PBEsol predicts that AlGaAg$_2$S$_4$ (I$\bar{4}$) has an electron effective mass of 0.18 m_0.
r²SCAN+rVV10 with HSE06 band edges predicts that C on Se's site in 2H-WSe2 (P63/mmc) (in the growth that favours it most) (remark: further charges may be stable) has a formation energy at the VBM for charge state 0 of 2.45 eV, a formation energy at the VBM for charge state -1 of 3.24 eV and a formation energy at the VBM for charge state -2 of 5.20 eV.